Within r2SCAN, Na$_4$Mg$_5$Se$_5$Cl$_4$ (Pmmn) is found to have a unit-cell volume (Z = 2) of 760.0 Å³.

Nd$_{14}$Ti$_{15}$O$_{39}$S$_{12}$ (Cmm2) was studied in r2SCAN, where its cell volume (160 atoms) equals 2438 Å³.